{"formula": "Ta24W7Cu", "sg": "Fm-3m", "xc": "r2SCAN", "volume of the conventional unit cell (128 atoms) [Å³]": 2209, "volume per atom [Å³]": 17.26}
{"formula": "rubidium iron molybdate", "sg": "P-3, no. 147", "xc": "r2SCAN+U", "volume of the conventional unit cell [Å³]": 206.0, "number of atoms in the cell": 12, "volume per atom [Å³]": 17.17}
{"formula": "Ti2ZrRuO8", "sg": "Immm, no. 71", "xc": "PBE", "volume of the conventional unit cell (24 atoms) [Å³]": 271.6}
{"formula": "HfTiCl8", "sg": "P-1", "xc": "SevenNet-0+D3(BJ) (machine-learned potential)", "volume of the conventional unit cell [Å³]": 508.4, "number of formula units Z": 2}
{"formula": "Cd2Hg2ZnSe5", "sg": "I-4m2, no. 119", "xc": "N12", "volume of the conventional unit cell [Å³]": 552.7, "number of formula units Z": 2, "volume per atom [Å³]": 27.64}
{"formula": "Cu4ScGa3O8", "sg": "P-3m1, no. 164", "xc": "MACE-MPA-0 (machine-learned potential)", "volume of the conventional unit cell (16 atoms) [Å³]": 191.4}
{"formula": "BaMgPd2Ag2", "sg": "P-3m1, no. 164", "xc": "r2SCAN-L", "volume of the conventional unit cell (Z = 1) [Å³]": 139.2}
{"formula": "Hf3TaAl2C2", "sg": "P-6m2, no. 187", "xc": "r2SCAN", "volume of the conventional unit cell (Z = 2) [Å³]": 253.5}
{"formula": "Zr2S3Te", "sg": "C2, no. 5", "xc": "PBEsol", "volume of the conventional unit cell [Å³]": 371.4, "number of formula units Z": 2}
{"formula": "Sc3Os2Au", "sg": "P4/mmm, no. 123", "xc": "PET-OMAD-S (machine-learned potential)", "volume of the conventional unit cell (Z = 1) [Å³]": 101.1}
{"formula": "Na3Ag3SbAs", "sg": "R3m, no. 160", "xc": "HSE06", "volume of the conventional unit cell (hexagonal axes, Z = 3) [Å³]": 604.4, "volume per atom [Å³]": 25.18}
{"formula": "Pd9Sb2Te", "sg": "P4/mmm, no. 123", "xc": "r2SCAN", "volume of the conventional unit cell (12 atoms) [Å³]": 198.2}
{"formula": "LaAlSe3", "sg": "I-4m2", "xc": "PBE+D3(BJ)", "volume of the conventional unit cell [Å³]": 293.1, "number of formula units Z": 2}
{"formula": "lithium boronitride", "sg": "C2/c, no. 15", "xc": "r2SCAN+rVV10", "volume of the conventional unit cell [Å³]": 219.6, "number of formula units Z": 4, "volume per atom [Å³]": 9.150}
{"formula": "ReCoCu2AuGe", "sg": "P4/nmm, no. 129", "xc": "r2SCAN", "volume of the conventional unit cell (Z = 6) [Å³]": 478.4}
{"formula": "TiFe", "sg": "Pm-3m, no. 221", "xc": "PBE", "volume of the conventional unit cell (Z = 1) [Å³]": 25.83}